First-principles data

Crystal	Symmetry	Case	Method	Remark	Result
Zr2InB2	Cmmm	-	r2SCAN	-	450 nm reflectance 52 %; 550 nm reflectance 53 %; 633 nm reflectance 52 %; 650 nm reflectance 52 %
ZrGe2O6	P-31m	-	PBEsol	doubtful	direction-averaged hole mass m_h (harmonic mean) 1.883 m_0
Na2PmErTe4	P2/m	-	r²SCAN+rVV10	4f levels left out	computed smallest direct band-gap energy E_g,dir 1.39 eV; computed band gap in the presence of spin-orbit coupling 1.10 eV; computed lowest direct energy gap with spin–orbit effects 1.10 eV
CsAgAu2Se2	C2/m	-	r²SCAN+rVV10	-	energy offset between the first and second valence bands 0.54 eV
PbTh(PO4)2	P-1	-	r2SCAN	-	effective mass of holes in a direction inclined at 8° to [1−1−1] 1.7 m_0; hole band mass in a direction inclined at 21° to [100] 3.0 m_0; effective mass of holes in a direction inclined at 8° to [01−1] 12 m_0
BaIrZnAl2	P4/mmm	-	r2SCAN	-	density of states at the Fermi level 0.42 per eV per atom
Sr2Ir2In	C2/c	-	r2SCAN	-	computed band gap in the presence of spin-orbit coupling 0.00 eV
Co2Ni7 (10-10)	P-31m	outermost layer half a layer of Ni, subsurface CoNi2	r2SCAN	-	on-site magnetic moment μ of the outermost Ni atoms 0.87 μ_B; on-site magnetic moment μ of the outermost Co atoms 2.06 μ_B
Ta8NbW2	C2/m	-	r2SCAN	-	ρλ figure of merit along the worst transport axis 8.33 ×10⁻¹⁶ Ω m²
ZrTaNi6	P-6m2	-	r2SCAN	-	average Bader volume of Zr 11.8 Å3; average Bader volume of Ta 13.0 Å3; average Bader volume of Ni 12.4 Å3
Hf6NO	R-3	-	r2SCAN	-	mean atomic volume 17 Å3/atom
CaFeIn5	P4/mmm	-	r2SCAN	-	ρλ figure of merit along the worst transport axis 26.5 ×10⁻¹⁶ Ω m²
cubic BaNbO3(100) deposited on cubic SrMg(100)	-	-	r²SCAN+rVV10	-	work of separation 2.25 J/m^2; shortest interatomic distance across the interface 2.63 Å; Φ(BaNbO3) − Φ(SrMg) -0.12 eV
orthorhombic yttrium chromite	-	-	r²SCAN+U	-	total magnetic moment per atom 0.0 μB/atom
Sr2PtCu3	Pmm2	-	r2SCAN	-	partial DOS of Sr 4d states at E_F per eV and Sr atom 0.36; partial DOS of Pt 5d states at E_F per eV and Pt atom 0.23; partial DOS of Cu 3d states at E_F per eV and Cu atom 0.096
Si2BGe	C2/m	using the Si2CGe cell parameters	MS1	doubtful: a label or description may not fit the structure that was computed	electronic DOS in a window of about ±0.2 eV centered on the Fermi energy 0.407 states/eV per atom
Sc2PdPt	P4/mmm	-	r2SCAN	-	mean atomic volume 18 Å3/atom
Hf2ZrGeO8	I-42m	-	r2SCAN	without LO-TO splitting	highest phonon wavenumber at q = 0 (without LO–TO splitting) 768 cm⁻¹
HoTiGe	P4/nmm	neutral Ti monovacancy (VTi), in the titanium-rich limit	r2SCAN	-	formation enthalpy 2.5 eV
C22H42Si2	P-1	-	r²SCAN+rVV10	-	formation enthalpy -0.1 eV atom⁻¹
TiAu3	Pmmn	-	r2SCAN	-	Ti-site μ_spin magnitude (incl. SOC) 0.52 μ_B
MoPt2Zn	P4/mmm	-	r2SCAN	-	real relative permittivity (n² − k²) at 633 nm -2.5; dielectric loss factor ε″ at 633 nm wavelength 23
Nb2MoO8	Cmm2	-	SCAN	-	formation enthalpy -2.5 eV atom⁻¹
Ni6PtSb	Fm-3m	-	r2SCAN	-	D(E_F) with spin-orbit interaction 0.83 per eV per atom
Na2ScGaS4	I-4	-	LDA	-	electron band mass 0.84 m_0
Cs2RbGe2Br7	C2/m	Br interstitial (Br_i), chemical potential limit: equilibrium with host decomposition phases	r²SCAN+rVV10 with HSE06 band edges	further charges may be stable	E_f(q = 0, E_F = E_VBM) 0.69 eV; E_f(q = -1, E_F = E_VBM) 0.90 eV
BaRhGa2	Cmcm	-	r2SCAN	-	formation enthalpy -0.6 eV atom⁻¹
Hf4RhIn	P4/mmm	-	r2SCAN	-	Hf–Rh nearest-neighbor distance 2.82 Å; minimum Hf–Hf interatomic distance 3.07 Å; Hf–In nearest-neighbor distance 3.12 Å
c-silicon	-	Ge–Co defect pair (Ge_Si–Co_i)	HSE06	shallow levels aren't counted	stable charge state for all Fermi levels in the gap 1 e
V3Se4	C2/m	-	r2SCAN	-	elastic stiffness C46 9.3 GPa
AgAuSb2Te2	Cc	temperature: 600, bands: hse06, carriers: holes, doping: 19	perturbation theory (r²SCAN)	-	ε_∞ (AMSET input) 29.7
Li6Cl2I3Br	P1	-	PET-OMAD-S (machine-learned potential)	-	mean atomic volume 26 Å3/atom